Q: What does PBEsol give for Br2Cl4InRbSn (C2)?
A: The mean interatomic distance between chlorine and its 2 nearest neighbouring atoms is 2.676 Å and the mean interatomic distance between bromine and its 2 nearest neighbouring atoms is 2.833 Å.